DFT results

At the HSE level, orthorhombic Mn6O11F (Amm2) shows a computed band gap in one spin channel of 1.95 eV.